{"formula": "TlCd₂InO₂(OH)₄F₂ (021) surface", "sg": "P1, triclinic", "xc": "HSE06, as a correction to r²SCAN+rVV10", "surface ionization energy (HSE06) [eV]": 7.55, "surface hybrid-functional (HSE06) electron affinity at the most stable facet [eV]": 4.73}
{"formula": "intermetallic Nb₄MoGaAl₂", "sg": "I4/mcm, tetragonal", "xc": "r2SCAN meta-GGA", "formation enthalpy [eV per atom]": -0.33}
{"formula": "C14H28N2O12Zn", "sg": "P-1", "case": "electrons", "xc": "r²SCAN + spin-orbit coupling", "remark": "The electrons are so heavy that they may hop rather than move in bands, which the calculation assumes", "maximum S²σ/τ at 300 K [×10¹⁰ W/(m K² s)]": 1.2, "maximum S²σ/τ at 600 K [×10¹⁰ W/(m K² s)]": 0.68, "maximum S²σ/τ at 900 K [×10¹⁰ W/(m K² s)]": 0.46}
{"formula": "intermetallic Ti₃Ga", "sg": "I4/mmm, tetragonal", "xc": "r2SCAN meta-GGA", "interband contribution to ε2 at 3 eV": 16, "interband contribution to ε2 at 5 eV": 7.1}